{"compound": "CdHPO3", "space_group": "R-3", "method": "r2SCAN", "formation enthalpy [eV/atom]": -1.68}
{"compound": "Ba3Ag4Al2", "space_group": "C2/m", "method": "r2SCAN", "interband ε2 at 0.5 eV": 75, "interband ε2 at 0.75 eV": 47, "interband ε2 at 1 eV": 32, "interband ε2 at 1.25 eV": 25, "interband ε2 at 1.5 eV": 17, "interband ε2 at 2 eV": 11}
{"compound": "As1 Li5 O1", "space_group": "C2/m", "method": "the RPA on the volume (on r²SCAN's orbitals)", "RPA atomic volume [Å^3/atom]": 12.28}
{"compound": "C12H16Cl3Cu3N4", "space_group": "P-1", "method": "r²SCAN+rVV10", "effective mass of electrons at an angle of 6° to [1−10] [mₑ]": 5.7, "effective mass of electrons at an angle of 22° to [110] [mₑ]": 8.1, "electron effective mass along a direction 9° from the reciprocal axis c* [mₑ]": 29}
{"compound": "La1 O6 Pd1 Sb1", "space_group": "P312", "system": "Pd vacancy", "method": "r²SCAN with HSE06 band edges", "remark": "further charges may be stable", "(+/0) thermodynamic transition level above the valence band edge [eV]": 1.27, "(+/0) thermodynamic transition level below the conduction band edge [eV]": 2.28, "(0/-) thermodynamic transition level above the valence band edge [eV]": 1.62, "(0/-) thermodynamic transition level below the conduction band edge [eV]": 1.93, "(-/2-) thermodynamic transition level above the valence band edge [eV]": 1.81, "(-/2-) thermodynamic transition level below the conduction band edge [eV]": 1.74}
{"compound": "Li1 Ni1 O8 Rb5 Si2", "space_group": "C2/c", "system": "at a temperature of 300 K", "method": "r²SCAN+U", "median velocity of phonons carrying heat along the worst-conducting direction [km s⁻¹]": 1.3, "median lifetime of the phonons responsible for heat conduction along the hardest heat-flow direction [ps]": 3.2}
{"compound": "amorphous germanium-tellurium-selenium (33 at.% Ge, 61 at.% Te and 6 at.% Se)", "method": "r²SCAN+rVV10", "remark": "a learned potential made the glass; this method failed its lab check; its conductivities tend to be low", "Allen-Feldman thermal conductivity at 600 K [W m-1 K-1]": 0.135}
{"compound": "Ag2 Si1 Te3", "space_group": "P2_1/c", "method": "SevenNet-0 (machine-learned potential)", "incompressibility [GPa]": 25}
{"compound": "Al3 Ga3 P4 Sb2", "space_group": "Pmm2", "method": "r2SCAN", "formation enthalpy [eV/atom]": -0.46}
{"compound": "PtTi3S8", "space_group": "R-3m", "system": "holes", "method": "r²SCAN with spin–orbit coupling", "remark": "The undoped crystal's own electrons and holes change the coefficient by 10 μV/K or more up to 10¹⁹ per cm³ at 600 K and up to 10²⁰ at 900 K, and the second set's often at heavier doping and lower temperature too. Those values hang on the gap, and on giving electrons and holes the same relaxation time. r2SCAN usually makes a gap too narrow. HSE06 gives these bands a gap of 0.74 eV", "Seebeck coefficient at 600 K and a carrier concentration of 1e+18 cm⁻³ [uV/K]": 124, "Seebeck coefficient at 600 K and a carrier concentration of 1e+19 cm⁻³ [uV/K]": 277, "Seebeck coefficient at 600 K and a carrier concentration of 1e+20 cm⁻³ [uV/K]": 205, "Seebeck coefficient at 600 K and a carrier concentration of 1e+21 cm⁻³ [uV/K]": 95}
{"compound": "Cd1 Hg4 O16 Pb1 Sn3 Zn3", "space_group": "P2", "method": "an estimate of the branch point (r²SCAN)", "E_CNL − EV [eV]": 2.11}
{"compound": "titanium digermanide", "space_group": "P6_222", "method": "r2SCAN", "mean linear expansion coefficient α at 100 K [×10⁻⁶ K⁻¹]": 8.1, "mean linear expansion coefficient α at 200 K [×10⁻⁶ K⁻¹]": 11.8, "mean linear expansion coefficient α at 300 K [×10⁻⁶ K⁻¹]": 12.8, "mean linear expansion coefficient α at 400 K [×10⁻⁶ K⁻¹]": 13.2, "mean linear expansion coefficient α at 500 K [×10⁻⁶ K⁻¹]": 13.4, "mean linear expansion coefficient α at 700 K [×10⁻⁶ K⁻¹]": 13.6}
{"compound": "Rb2KAg3Bi2", "space_group": "R-3m", "method": "r²SCAN+rVV10", "electron DOS effective mass [mₑ]": 0.51, "Nc at 300 K [cm⁻³]": 9e+18, "energy separation to the next conduction band [eV]": 0.40, "effective hole mass [mₑ]": 0.89, "effective hole mass for density of states calculations [mₑ]": 4.9, "NV (300 K) [cm⁻³]": 2.7e+20}
{"compound": "Bi1 Ga2 Sb1", "space_group": "I-42d", "method": "r²SCAN-L", "V/N [Å^3/atom]": 30.8}
{"compound": "Bi1 Pa1 S4", "space_group": "C2/m", "method": "r²SCAN+rVV10", "C46 [GPa]": -12.1}
{"compound": "Ca3 Ni4 Zn4", "space_group": "I-43m", "method": "r2SCAN", "shear modulus [GPa]": 30.9, "E-modulus [GPa]": 81.9, "Poisson's ratio ν": 0.33, "density ρ [g/cm^3]": 5.20, "B [GPa]": 78.2, "universal anisotropy": 0.02}
{"compound": "C6H7N2NaO6", "space_group": "P-1", "method": "r²SCAN+rVV10", "shear modulus [GPa]": 10.4, "E-modulus [GPa]": 27.2, "Poisson's ratio ν": 0.31, "density ρ [g/cm^3]": 1.76, "B [GPa]": 21.6, "universal anisotropy": 1.6}
{"compound": "HfO2", "space_group": "Pca21", "system": "Al on Hf's site next to Sr on Hf's site", "method": "r2SCAN", "metastable (2-/3-) thermodynamic transition level above the valence band edge [eV]": 0.93}
{"compound": "Ag2 Se3 Si1", "space_group": "Cmc2_1", "method": "r²SCAN+rVV10", "nearest-neighbour bond length d(Si–Se) [angstrom]": 2.23, "nearest-neighbour bond length d(Ag–Se) [angstrom]": 2.59}
{"compound": "Fe1 Pd1 Ti2", "space_group": "P4/mmm", "method": "r2SCAN", "real permittivity ε′ at 633 nm": 0.18, "imaginary part of the dielectric function at 633 nm": 19}
{"compound": "GeSb2Te4", "space_group": "R3m", "system": "As on Ge's site", "method": "HSE06", "(+/0) thermodynamic transition level above the valence band edge [eV]": 0.40, "(+/0) thermodynamic transition level below the conduction band edge [eV]": 0.00}
{"compound": "Au2 Cu1 La1", "space_group": "I4/mmm", "method": "PBEsol", "minimum optical phonon frequency ω_min at the Γ point (imaginary modes negative) [cm-1]": 54.60}
{"compound": "V2CS", "space_group": "R-3m", "method": "r2SCAN", "real permittivity ε′ at 633 nm": 0.14, "imaginary part of the dielectric function at 633 nm": 17}
{"compound": "Ag2 Ba3 Zn2", "space_group": "Immm", "method": "r2SCAN", "calculated energy gap [eV]": 0.00}